{"compound": "SmZn2Al2", "space_group": "I4/mmm", "method": "r2SCAN", "cell volume [Å³]": 185.8, "number of atoms in the cell": 10, "volume per atom [Å³]": 18.58}
{"compound": "Mg2 N4 Sn1 Zr1", "space_group": "No. 10", "method": "PBEsol", "unit cell volume [Å³]": 90.03, "number of formula units Z": 1}
{"compound": "Pt2PdSi2", "space_group": "P4/mbm", "method": "r2SCAN", "unit cell volume (10 atoms) [Å³]": 144.0, "volume per atom [Å³]": 14.40}
{"compound": "Al1 In2 Sb3", "space_group": "No. 44", "method": "r2SCAN", "conventional cell volume [Å³]": 397.5, "number of formula units Z": 2}